First-principles data

type-II clathrate Si
functional: r2SCAN shifted to the HSE06 gap
direct absorption at 589 nm: 0.22 per μm
efficiency of an ideal solar cell 0.5 μm thick by direct absorption: 11.4 %

Ga7AlP8 [F-43m]
functional: r2SCAN shifted to the HSE06 gap
direct absorption at 589 nm: 0.00 per μm
efficiency of an ideal solar cell 0.5 μm thick by direct absorption: 6.7 %

cubic TlCeF₆ (thallium cerium fluoride) [Fm3̄m]
functional: r2SCAN shifted to the HSE06 gap
direct absorption at 589 nm: 87 per μm
efficiency of an ideal solar cell 0.5 μm thick by direct absorption: 10.6 %

NbIrCuIn [F-43m]
functional: r2SCAN shifted to the HSE06 gap
direct absorption at 589 nm: 86 per μm
efficiency of an ideal solar cell 0.5 μm thick by direct absorption: 11.6 %

Pa$_{3}$Rb$_{4}$S$_{12}$U [Im$\bar{3}$m, cubic]
functional: r2SCAN+rVV10 shifted to the HSE06 gap
direct absorption at 589 nm: 10 per μm
efficiency of an ideal solar cell 0.5 μm thick by direct absorption: 26.7 %

GaV$_{3}$ [Fm$\bar{3}$m, cubic]
functional: r2SCAN shifted to the HSE06 gap
direct absorption at 589 nm: 66 per μm
efficiency of an ideal solar cell 0.5 μm thick by direct absorption: 25.8 %

AgSe$_{8}$Y$_{5}$ [F$\bar{4}$3m, cubic]
functional: r2SCAN+rVV10 shifted to the HSE06 gap
direct absorption at 589 nm: 0.00 per μm
efficiency of an ideal solar cell 0.5 μm thick by direct absorption: 8.3 %

Ca$_{5}$P$_{2}$Sb [I4/mcm, tetragonal]
functional: r2SCAN+rVV10 shifted to the HSE06 gap
direct absorption at 589 nm: 16 per μm

Cr$_{4}$GaLiSe$_{8}$ [F$\bar{4}$3m, cubic]
functional: r2SCAN shifted to the HSE06 gap
direct absorption at 589 nm: 17 per μm
efficiency of an ideal solar cell 0.5 μm thick by direct absorption: 13.4 %